Calculated properties

When C<sub>26</sub>H<sub>19</sub>N<sub>3</sub>O<sub>6</sub> (C2) is calculated with r2SCAN+rVV10, the elastic stiffness constant C<sub>46</sub> is 2.4 GPa.